Simulation summary

LaNi3Zn2 in P6/mmm / r²SCAN / reflectance dip wavelength: 450 nm / reflectance at the dip: 46 %
CaLaMgAg in P4mm / r²SCAN / reflectance dip wavelength: 450 nm / reflectance at the dip: 51 %
La5 Sb1 Se4 in I4/mmm, no. 139 / r²SCAN+rVV10 / reflectance dip wavelength: 410 nm / reflectance at the dip: 18 %
Cu1 Pd2 Sc4 in R3̄m, no. 166 / r²SCAN / reflectance dip wavelength: 460 nm / reflectance at the dip: 26 %
Y2CuGa2Ge in P-6m2 / r²SCAN / reflectance dip wavelength: 390 nm / reflectance at the dip: 37 %
Ir1 Sn6 Y2 in Cmmm, no. 65 / r²SCAN / reflectance dip wavelength: 480 nm / reflectance at the dip: 48 %
Ca1 Ga1 Rh1 Sr1 in R3m, no. 160 / r²SCAN+rVV10 / reflectance dip wavelength: 670 nm / reflectance at the dip: 48 %
FeCo2Ir in P4/mmm / r²SCAN / reflectance dip wavelength: 410 nm / reflectance at the dip: 57 %
Mo1 Rh1 Ta1 Ti1 in F4̄3m, no. 216 / r²SCAN / reflectance dip wavelength: 690 nm / reflectance at the dip: 57 %
Au4 La1 Zn9 in I4/mcm, no. 140 / r²SCAN / reflectance dip wavelength: 420 nm / reflectance at the dip: 55 %
Sc4GaCBi in Cmcm / r²SCAN / reflectance dip wavelength: 570 nm / reflectance at the dip: 40 %
Bi2 Ir1 Mg8 in C2/m, no. 12 / r²SCAN / reflectance dip wavelength: 690 nm / reflectance at the dip: 55 %
Co1 Ga1 Hf1 Pd1 in F4̄3m, no. 216 / r²SCAN / reflectance dip wavelength: 610 nm / reflectance at the dip: 43 %
Ir2 Mg3 Ru1 Sn3 in P6̄2m, no. 189 / r²SCAN / reflectance dip wavelength: 410 nm / reflectance at the dip: 33 %
Au4 Pd3 Sc1 in Immm, no. 71 / r²SCAN / reflectance dip wavelength: 720 nm / reflectance at the dip: 53 %
S8 Sc6 Zr1 in Fm3̄m, no. 225 / r²SCAN / reflectance dip wavelength: 480 nm / reflectance at the dip: 4 %
Nd1 Rh2 Si2 in I4/mmm, no. 139 / r²SCAN / reflectance dip wavelength: 470 nm / reflectance at the dip: 37 %
Cu2 Ni1 Pd1 Sc4 in R3̄m, no. 166 / r²SCAN / reflectance dip wavelength: 430 nm / reflectance at the dip: 29 %
Ag1 Al1 Ga1 in C2/m, no. 12 / r²SCAN / reflectance dip wavelength: 610 nm / reflectance at the dip: 72 %
Ag6 Ca5 Sc1 in Cmmm, no. 65 / r²SCAN / reflectance dip wavelength: 720 nm / reflectance at the dip: 57 %
Li1 Rh1 in P6̄m2, no. 187 / r²SCAN / reflectance dip wavelength: 580 nm / reflectance at the dip: 63 %
Au4 Ga1 Sb1 Sn2 in P2/m, no. 10 / r²SCAN / reflectance dip wavelength: 650 nm / reflectance at the dip: 78 %
Ba2CuAl in Amm2 / r²SCAN / reflectance dip wavelength: 410 nm / reflectance at the dip: 42 %
Ag2 Al3 Hf2 Ir1 Zr1 in Amm2, no. 38 / r²SCAN / reflectance dip wavelength: 540 nm / reflectance at the dip: 44 %
TiNbVAl in F-43m / r²SCAN / reflectance dip wavelength: 560 nm / reflectance at the dip: 53 %
Sc1 Se6 Y5 in C2/m, no. 12 / r²SCAN / reflectance dip wavelength: 400 nm / reflectance at the dip: 5 %
δ-Ti₃Hg / r²SCAN / reflectance dip wavelength: 460 nm / reflectance at the dip: 42 %
In4 Mg1 Rh1 in I4/mcm, no. 140 / r²SCAN / reflectance dip wavelength: 610 nm / reflectance at the dip: 56 %
Hf1 Ni1 Ti2 in P4/mmm, no. 123 / r²SCAN / reflectance dip wavelength: 470 nm / reflectance at the dip: 46 %
CsCl-type CaTl in Pm-3m / r²SCAN / reflectance dip wavelength: 460 nm / reflectance at the dip: 43 %
Pd1 Pt1 Sc1 in Cmcm, no. 63 / r²SCAN / reflectance dip wavelength: 390 nm / reflectance at the dip: 48 %
Ba1 In4 Pd1 Pt2 in R3̄m, no. 166 / r²SCAN / reflectance dip wavelength: 460 nm / reflectance at the dip: 35 %